First-principles data

DFT (PBEsol) gives TaS (P63/mmc) a unit-cell volume (4 atoms) of 59.81 Å³.
DFT (PBEsol) predicts that Cu2CdGeSe2Te2 (C2) has a conventional cell volume (Z = 2) of 402.7 Å³.